Task: estimate the DFT (r2SCAN) result for orthorhombic La6Y5Sc (space group Immm, No. 71).
Answer: K0 32 GPa

Task: estimate the DFT (r2SCAN) result for Cl substituting for Se in KBiSeTe (space group R3m) (1 in 7) (remark: doubtful).
Answer: energy of substitution -0.4 eV

Task: estimate the DFT (r2SCAN) result for CrAsTe (space group Pca21).
Answer: Cr atomic magnetic moment μ(Cr) 2.99 μB, As atomic magnetic moment μ(As) -0.16 μB and Te atomic magnetic moment μ(Te) -0.08 μB

Q: What does r2SCAN+U give for monoclinic YNiCoO4 (space group P21/c, No. 14)?
A: The E_form is -2.1 eV/atom.

Q: What does DFT (LDA) give for orthorhombic Co2Al2PbSi (space group Imma, No. 74) (remark: doubtful: it includes the strain energy of another functional's geometry)?
A: The E_form is -0.2 eV/atom.

Task: estimate the DFT (r2SCAN) result for a N_i center in ZrSiO4 glass (mean over sites, Fermi level at the valence band's top, against N2 molecules) (remark: the same calculation in HSE06 failed its lab check; a learned potential made the glass).
Answer: formation energy in charge state +1 1.83 eV, formation energy in charge state 0 3.46 eV, formation energy in charge state -1 5.49 eV, formation energy in charge state -2 8.51 eV and formation energy in charge state -3 10.91 eV

Q: What does DFT (r2SCAN) give for cubic Sr2HfRuO6 (space group Fm-3m, No. 225)?
A: The ħω_p (intraband, unscreened) is 2.34 eV, the lowest bulk plasmon energy is 1.11 eV, the width of the transparent window on the high-energy side of the plasmon is 1.85 eV, the solar absorptivity of the opaque material is 78 %, the visible light transmittance of a 10 nm film is 95 % and the mean imaginary part of the interband dielectric function from 800 to 2500 nm is 0.19.

Task: estimate the DFT (r2SCAN) result for ZrTi2O6 (space group Cm) (at 10 GPa).
Answer: lowest zone-center optical phonon frequency (negative if imaginary) 125.3 cm^-1, relative permittivity εr (electronic contribution, averaged over directions) 5.420 and orientationally averaged refractive index in the long-wavelength limit 2.328

Q: What does r2SCAN + SOC give for monoclinic Sc2Hf2O7 (space group C2/m, No. 12)?
A: The spin-orbit-induced spin splitting in the valence band is 0.00 meV, the valence-band spin-splitting constant is 0.00 eV Å, the conduction-band spin splitting Δc is 0.00 meV and the conduction-band spin-splitting coefficient α is 0.00 eV Å.

Task: estimate the DFT (PBEsol) result for trigonal ScInGaN3 (space group P3m1, No. 156) (-0.75% uniaxial strain along [0001]).
Answer: strain energy 0.718 meV/atom and uniaxial tensile stress (negative in compression) -2.678 GPa

Task: estimate the r2SCAN+U result for monoclinic NiPd2O2(SeO4) (space group C2/c, No. 15).
Answer: principal EFG component Vzz at the Ni site 5.38 ×10²¹ V/m², EFG asymmetry (Ni) 0.06, magnitude of CQ(Ni) 21.1 MHz, highest zero-field quadrupole resonance frequency of the Ni nuclei 10.5 MHz, principal EFG component Vzz at the Se site -27.0 ×10²¹ V/m² and EFG asymmetry (Se) 0.34

Q: What does DFT (r2SCAN) give for GaAs3O9 (space group Cc)?
A: The largest longitudinal piezoelectric stress constant is 0.21 C/m2, the largest longitudinal piezoelectric modulus d is 2.6 pC/N, the largest shear piezoelectric strain coefficient is 4.8 pC/N, the hydrostatic d coefficient magnitude is 1.0 pC/N, the maximum longitudinal piezoelectric voltage coefficient is 40.4 mV m/N and the largest squared thickness coupling factor is 0.6 %.

Q: What does DFT (r2SCAN) give for Zr2Ni3Sn2 (space group R3m)?
A: The V/N is 17 Å³/atom.

Task: estimate the r2SCAN+U result for the (110) face of cubic Sr2CrNbO6 (space group Fm-3m, No. 225) (terminated by a half-occupied layer of O, with Sr2CrNbO2 beneath).
Answer: shift of the outer O atoms toward the vacuum, relative to the slab midplane -0.33 angstrom

Q: What does mBEEF give for tetragonal Li2TlCl3 (space group P-4m2, No. 115)?
A: The average electron effective mass is 1.06 m_e.

Task: estimate the DFT (r2SCAN) result for monoclinic Na2CrHfS4 (space group P2/m, No. 10).
Answer: magnetic moment per atom 0.0 Bohr magnetons per atom

Task: estimate the DFT (PBEsol) result for orthorhombic Au2CuAl (space group Cmmm, No. 65) (remark: doubtful: it relaxed to a cell whose proportions differ from the given one's by over 8%).
Answer: lowest zone-center optical phonon frequency (negative if imaginary) 53.28 cm^-1

Task: estimate the r2SCAN+rVV10 result for amorphous Ge34As29Se37 (remark: a learned potential made the glass).
Answer: harmonic specific heat at 500 K 0.323 kJ/(kg K) and harmonic specific heat at 600 K 0.325 kJ/(kg K)

Q: What does DFT (r2SCAN) give for ZnIn2SnO6 (space group R3)?
A: The ρ is 7.04 g/cm^3, the decomposition energy ΔEd (compound minus competing phases) is 39 meV/atom and the crystal binding energy relative to isolated atoms is 4.43 eV/atom.

Q: What does AMSET without the carriers' screening of phonons (r2SCAN's bands fitted to HSE06's, with spin-orbit coupling) give for monoclinic In2Te2S (space group Cc, No. 9) (temperature: 600, bands: hse06, carriers: holes, doping: 19)?
A: The S (AMSET, p = 10¹⁹ cm⁻³, T = 600 K) is 388 μV/K, the AMSET-calculated p-type power factor maximized over carrier concentration at 600 K is 6.3 μW/(cm K²), the maximum p-type power factor along the best axis at 600 K from AMSET is 7.3 μW/(cm K²), the AMSET p-type PF_best/PF_worst at 600 K and the optimal doping for the best axis is 1.3 and the dimensionless figure of merit at 600 K, optimized over hole concentration, for an assumed phonon thermal conductivity is 0.29.

Q: What does hybrid DFT (HSE06) give for Cu2HgSiTe2Se2 (space group Fmm2) (temperature: 300)?
A: The HSE06 BTE lattice thermal conductivity κL in the best-conducting direction at 300 K is 0.98 W/m·K, the orientation-averaged phonon thermal conductivity at 300 K excluding phonon-isotope scattering (BTE with the HSE06 hybrid functional) is 0.91 W/m·K, the fraction of the scattering of heat-carrying phonons arising from four-phonon (4ph) processes in an HSE06 Boltzmann transport calculation at 300 K is 30.7 %, the cutoff MFP giving half of the total lattice thermal conductivity at 300 K by the BTE with the HSE06 hybrid functional is 12.0 nm, the κL along a at 300 K (HSE06, BTE) is 0.98 W/m·K and the κ_lat along the b axis at 300 K from the phonon Boltzmann equation in HSE06 is 0.98 W/m·K.

Task: estimate the r2SCAN+rVV10 result for monoclinic Pb2CdO2Br2 (space group C2/m, No. 12) (at 600 K).
Answer: lattice thermal conductivity κL in the a direction 1.2 W/m·K, LTC along the b-axis 1.5 W/m·K and LTC along the c-axis 0.78 W/m·K

Q: What does DFT (r2SCAN) give for Hf2NbRh5 (space group Pbam)?
A: The density of states at the Fermi level with spin-orbit coupling is 0.39 per eV per atom and the cohesive energy Ec including the spin-orbit interaction is 6.40 eV/atom.

Task: estimate the DFT (PBEsol) result for monoclinic PbMg3TeSSe2 (space group Cm, No. 8) (remark: without LO-TO splitting).
Answer: top zone-centre optical mode 322 cm^-1

Task: estimate the r2SCAN+rVV10 result for orthorhombic LiBiNpS4 (space group Imma, No. 74).
Answer: shortest Li–S bond length 2.54 angstrom, shortest Np–S bond length 2.67 angstrom and shortest Bi–S bond length 2.81 angstrom

Q: What does a dielectric-dependent hybrid + SOC give for a PbTiO3/YScO3 heterostructure on K0.5Ag0.5TaO3(001) (remark: this method failed a lab check: barrier for electrons)?
A: The CBO (YScO3 relative to PbTiO3) is 3.118 eV.

Task: estimate the DFT (r2SCAN) result for tetragonal Zn4TeSe2S (space group I-42m, No. 121) (remark: without LO-TO splitting).
Answer: top zone-centre optical mode 291 cm^-1

Q: What does DFT (r2SCAN) give for perovskite strontium plutonate?
A: The abs(m_spin) on Pu (SOC) is 3.40 μB and the total spin magnetization with SOC is 3.84 μB per formula unit.

Task: estimate the r2SCAN+DMFT at 600 K with a fixed double counting, paramagnetic result for hexagonal Mn3Fe2Si3 (space group P63/mcm, No. 193) (double counting: fixed, kelvin: 600).
Answer: DMFT-calculated electronic gap of the paramagnet 0.0 eV

Task: estimate the DFT (r2SCAN) result for TiNbMoPt (space group F-43m).
Answer: ρ 11.16 g/cm^3, avg. NN distance rNN 2.753 angstrom, length of lattice vector a 6.357 angstrom and average nearest-neighbor distance at the 8-coordinate Pt site 2.753 angstrom

Task: estimate the r2SCAN+rVV10 with HSE06 band edges result for a Se_Te center in cubic Cd8Te7Se (space group F-43m, No. 216) (site 4a at 0 0 0, in the growth that favours it most).
Answer: formation energy at the VBM for charge state 0 0.01 eV

Task: estimate the DFT (r2SCAN) result for monoclinic SrAlSiN3 (space group P21, No. 4) (remark: signs depend on the cell's orientation).
Answer: Pockels tensor component r12 -0.13 pm/V and Pockels tensor component r43 0.01 pm/V